Computed values

sinoite (disilicon dinitride oxide) by DFT (PBEsol) -> unit cell volume (Z = 4) 239.0 Å³
orthorhombic RbBeAuS2 (space group Cmme, orthorhombic) by HSEsol -> unit cell volume 450.2 Å³, number of atoms in the cell 20, volume per atom 22.51 Å³
orthorhombic Hf2Nb5Tc (space group Pmm2, orthorhombic) by DFT (r2SCAN) -> cell volume V (Z = 1) 146.7 Å³
cubic SrSiO3 (strontium metasilicate) (space group Pm-3m, cubic) by PET-OMAD-S (machine-learned potential) -> unit-cell volume (Z = 1) 48.73 Å³
B2 ZrRu (space group Pm-3m, cubic) by DFT (r2SCAN) -> unit cell volume 34.70 Å³, number of atoms in the cell 2, volume per atom 17.35 Å³
orthorhombic Ti3W5 (space group Pmm2, orthorhombic) by PET-OMAD-S (machine-learned potential) -> volume of the unit cell (Z = 1) 126.9 Å³
monoclinic YFeGe2O7 (space group C2/m, monoclinic) by PBE+U -> conventional cell volume (Z = 4) 564.5 Å³
orthorhombic OsP4 (osmium tetraphosphide) (space group C2221, orthorhombic) by MACE-MPA-0 (machine-learned potential) -> conventional cell volume 313.3 Å³, number of atoms in the cell 20, volume per atom 15.67 Å³
ScYTa2O8 (space group C2) by DFT (PBE) -> unit cell volume (Z = 2) 285.8 Å³, volume per atom 11.91 Å³
Rb2PI5 (space group I4mm) by PET-OMat-S (machine-learned potential) -> unit cell volume 760.9 Å³, number of atoms in the cell 16
orthorhombic CaNiSi2 (space group Cmcm, orthorhombic) by DFT (PBE) -> cell volume V 273.8 Å³, number of formula units Z 4
monoclinic Pb6SSe2Te3 (space group C2/m, monoclinic) by PET-OMAD-S (machine-learned potential) -> volume of the unit cell 729.0 Å³, number of formula units Z 2
Ta5WC6 (space group Cmmm) by PET-OMAD-S (machine-learned potential) -> unit cell volume 259.9 Å³, number of formula units Z 2, volume per atom 10.83 Å³
NiPd6Zn5 (space group Cmmm) by DFT (r2SCAN) -> cell volume (Z = 2) 329.8 Å³, volume per atom 13.74 Å³
Li2Ga (space group P6/mmm) by DFT (r2SCAN) -> volume of the conventional unit cell 44.97 Å³, number of atoms in the cell 3
tetragonal Sr2CuFeO5 (space group P4/mmm, tetragonal) by r2SCAN+U -> volume of the conventional unit cell 112.7 Å³, number of formula units Z 1, volume per atom 12.52 Å³